Simulation summary

r2SCAN+rVV10 run on Ag(BF4)2 (C2/m) finished: Ag 4d PDOS per atom integrated over occupied states = 9.3, silver 4d band centre (filled states only, valence band top at zero) = -1.77 eV, B 2p PDOS per atom integrated over occupied states = 0.8, boron 2p band centre (filled states only, valence band top at zero) = -5.02 eV, F 2p PDOS per atom integrated over occupied states = 5.5, fluorine 2p band centre (filled states only, valence band top at zero) = -2.79 eV
r²SCAN run on GeSi11C12 (Pm), (310) surface finished: specific surface energy = 2.5 J m-2